According to r2SCAN meta-GGA, wurtzite-derived cadmium germanium nitride has a maximum longitudinal piezoelectric modulus e of 0.86 C/m², a largest longitudinal piezoelectric charge coefficient of 4.5 pC/N, a max. shear d coefficient of 7.1 pC/N, an absolute value of the hydrostatic piezoelectric charge coefficient of 0.4 pC/N, a longitudinal g_max of 40.6 mV m/N and a maximum thickness-mode electromechanical coupling coefficient k_t² of 2.3 %.
At the r²SCAN+U and HSE06 level, rhombohedral InFe2BiO6 (R3, rhombohedral) shows a maximum longitudinal piezoelectric modulus e of 2.00 C/m², a largest longitudinal piezoelectric charge coefficient of 9.4 pC/N, a max. shear d coefficient of 10.4 pC/N, an absolute value of the hydrostatic piezoelectric charge coefficient of 10.5 pC/N, a longitudinal g_max of 43.0 mV m/N and a maximum thickness-mode electromechanical coupling coefficient k_t² of 9.0 %.
According to r²SCAN+rVV10 and r²SCAN, Cd3BeTe4 (I-42m) has a maximum longitudinal piezoelectric modulus e of 0.08 C/m², a largest longitudinal piezoelectric charge coefficient of 1.7 pC/N, a max. shear d coefficient of 3.6 pC/N, an absolute value of the hydrostatic piezoelectric charge coefficient of 0.0 pC/N, a longitudinal g_max of 18.6 mV m/N and a maximum thickness-mode electromechanical coupling coefficient k_t² of 0.1 %.
According to r²SCAN+rVV10 and r²SCAN, monoclinic C12H6N4O2Zn (Pc, monoclinic) has a maximum longitudinal piezoelectric modulus e of 0.12 C/m², a largest longitudinal piezoelectric charge coefficient of 8.6 pC/N, a max. shear d coefficient of 14.2 pC/N, an absolute value of the hydrostatic piezoelectric charge coefficient of 2.1 pC/N, a longitudinal g_max of 256 mV m/N and a maximum thickness-mode electromechanical coupling coefficient k_t² of 1.4 %.
According to r2SCAN meta-GGA, orthorhombic GaCdON (Pca21, orthorhombic) has a maximum longitudinal piezoelectric modulus e of 1.39 C/m², a largest longitudinal piezoelectric charge coefficient of 9.9 pC/N, a max. shear d coefficient of 13.5 pC/N, an absolute value of the hydrostatic piezoelectric charge coefficient of 0.9 pC/N, a longitudinal g_max of 74.2 mV m/N and a maximum thickness-mode electromechanical coupling coefficient k_t² of 6.9 %.
According to r²SCAN+U and HSE06, trigonal RuFeSrO6 (P312, trigonal) has a maximum longitudinal piezoelectric modulus e of 0.10 C/m², a largest longitudinal piezoelectric charge coefficient of 0.5 pC/N, a max. shear d coefficient of 2.7 pC/N, an absolute value of the hydrostatic piezoelectric charge coefficient of 0.0 pC/N, a longitudinal g_max of 2.5 mV m/N and a maximum thickness-mode electromechanical coupling coefficient k_t² of 0.0 %.
According to r2SCAN meta-GGA, stillwellite-type PrGeBO5 (P31, trigonal) has a maximum longitudinal piezoelectric modulus e of 0.28 C/m², a largest longitudinal piezoelectric charge coefficient of 2.1 pC/N, a max. shear d coefficient of 4.4 pC/N, an absolute value of the hydrostatic piezoelectric charge coefficient of 0.6 pC/N, a longitudinal g_max of 23.1 mV m/N and a maximum thickness-mode electromechanical coupling coefficient k_t² of 0.4 %.
According to r²SCAN+rVV10 and HSE06, KGdGeS4 (P21) has a maximum longitudinal piezoelectric modulus e of 0.33 C/m², a largest longitudinal piezoelectric charge coefficient of 5.0 pC/N, a max. shear d coefficient of 8.6 pC/N, an absolute value of the hydrostatic piezoelectric charge coefficient of 2.1 pC/N, a longitudinal g_max of 50.8 mV m/N and a maximum thickness-mode electromechanical coupling coefficient k_t² of 1.6 %.